According to r²SCAN, tetragonal BaPt₂GaSi (P4/nmm) has an orbital-resolved DOS at E_F for Ba 5d (eV⁻¹ per Ba atom) of 0.66, an orbital-resolved DOS at E_F for Pt 5d (eV⁻¹ per Pt atom) of 0.34, an orbital-resolved DOS at E_F for Ga 4s (eV⁻¹ per Ga atom) of 0.052, an orbital-resolved DOS at E_F for Ga 4p (eV⁻¹ per Ga atom) of 0.89 and an orbital-resolved DOS at E_F for Si 3p (eV⁻¹ per Si atom) of 0.57.
At the r²SCAN level, cubic ScMgPt₂ (Fm3̄m) shows an orbital-resolved DOS at E_F for Sc 3d (eV⁻¹ per Sc atom) of 0.63 and an orbital-resolved DOS at E_F for Pt 5d (eV⁻¹ per Pt atom) of 0.24.
According to r²SCAN, Ca on Hf's site next to S on O's site in monoclinic HfO2 (P21/c) (remark: Ca_Hf–S_O(+4) may not be converged; the host may rearrange around Ca_Hf(0)) has an association energy (> 0 is attractive) for Ca_Hf⁰ + S_O⁴⁺ -> (Ca_Hf-S_O)⁴⁺ of 3.05 eV.
At the r²SCAN level, SrCa2LaAg4 (R-3m) shows an EFG tensor eigenvalue V_zz for Sr of -0.17 ×10²¹ V/m², a strontium electric field gradient (EFG) asymmetry parameter of 0.00, a magnitude of the Sr quadrupole coupling constant of 1.28 MHz, a position of the highest-frequency peak in the strontium NQR spectrum of 0.213 MHz, an EFG tensor eigenvalue V_zz for Ca of 0.03 ×10²¹ V/m² and an EFG tensor eigenvalue V_zz for La of 1.31 ×10²¹ V/m².
According to SevenNet-0 (machine-learned potential), tetragonal Zr₂AuCd (P4mm) has a formation enthalpy of -0.30 eV atom⁻¹.
According to r²SCAN, orthorhombic MnS (Amm2) has an energy above the hull (EAH) of 140 meV/atom, a cohesive energy (E_coh) of 4.07 eV atom⁻¹ and a density of 3.41 g/cc. Experimentally, MnS (Fm-3m) has a cohesive energy of 773.7 kJ/mol, or 4.009 eV per atom (298.15 K, atomisation enthalpy at 298 K) and a density of 4 g/cm³.
At the HSE level, rhombohedral Mg₃Ga₂S₆ (R3̄m) shows a calculated bandgap energy of 2.37 eV.
According to r²SCAN, monoclinic LaAg₅Te₄ (C2/m) has an average electron effective mass of 0.05 m0.
At the r²SCAN level, monoclinic AgTeO₄ (P2₁/c) (remark: may be too low, without LO-TO splitting) shows a largest phonon frequency in the Brillouin zone of 752 cm⁻¹.
At the HSE level, the H–vacancy complex (Hᵢ–V_B) in c-BN shows an association energy (> 0 is attractive) for Fermi energy at the valence band edge of 3.35 eV, an association energy (> 0 is attractive) for Fermi energy at mid-gap of 6.79 eV and an association energy (> 0 is attractive) for neutral pair from neutral constituents of 7.18 eV.
According to HSE, the Sr 3d5/2 core level of tetragonal Sr₂FeO₃Br (P4/nmm) has a binding energy E_B (E_VBM = 0) of 130.11 eV.
According to r²SCAN+rVV10, monoclinic Sn₂OF₂ (P2₁/m) has a hydrostatic pressure coefficient of the energy gap of -465 meV/GPa, a calculated band gap volume deformation potential of 5.39 eV, a calculated V(∂E_g^dir/∂V) of 2.60 eV and a bulk modulus (K) of 11.6 GPa.
According to r²SCAN+rVV10 shifted to the HSE06 gap, monoclinic C₇H₁₂CuN₅S₃ (P2₁/m) has an index of refraction at 589 nm for light polarized 30° from the c-axis of 1.69, a refractive index n_b at 589 nm of 1.92 and a refractive index at 589 nm in a direction 41° from the a axis of 2.05.
According to GGA-PBEsol, tetragonal CaNiSb₂ (P4/nmm) (remark: doubtful) has a density of electronic states g(E) within roughly 0.2 eV on either side of the Fermi level of 0.499 states/eV per atom.
At the r²SCAN+rVV10 level, trigonal Mg₅O(OH)₈ (P3̄m1) shows a formation enthalpy of -2.00 eV atom⁻¹.
At the r²SCAN+rVV10 level, monoclinic Sc₂VTe₄ (Cm) shows an average on-site plus induced spin moment μ_s per V of 3 μ_B.
According to r²SCAN+rVV10, GeSe (R-3m) (at 300 K) has a κ-weighted median phonon group velocity for transport along the most conductive direction of 1.7 km/s and a median lifetime of heat-carrying phonons along the direction of highest thermal conductivity of 11 ps.
At the r²SCAN level, amorphous Mo₇₉Ge₂₁ (remark: a learned potential made the glass; some cells are partly ordered) shows a density of 9.57 g/cc.
According to r²SCAN, rhombohedral Ba₇Pt(BO₃)₆ (R3̄) has a valence-band hole effective mass within the ab plane of 17 m0 and a hole effective mass along the c axis of 12 m0.
According to r²SCAN shifted to the HSE06 gap, monoclinic Ca₂CeHfN₄ (P2/m) has an index of refraction at 589 nm for light polarized perpendicular to the ab-plane of 2.99, a refractive index n_b at 589 nm of 3.28 and a RI at 589 nm (along a) of 3.44.
At the r²SCAN and r²SCAN+rVV10 level, SrCaMgBi2 (Cmc21) shows an ε(0) of 18.2.
At the r²SCAN level, cubic Zr₃Sn (Pm3̄m) shows a mean formation energy of a set of vacancies of 1.66 eV.
At the r²SCAN level, Sr5O(PO4)3 (P63/m) shows a root-mean-square displacement of Sr along one axis at 298 K of 0.090 Å, a root-mean-square displacement of P along one axis at 298 K of 0.074 Å and a root-mean-square displacement of O along one axis at 298 K of 0.118 Å.
At the r²SCAN+rVV10 with HSE06 band edges level, Pm-3m FeNi3(110) on Ia-3 Lu2O3(110) (remark: this method failed a lab check: a barrier's change between two metals on one substrate) shows an electron Schottky barrier of 1.77 eV and a hole Schottky barrier of 3.95 eV.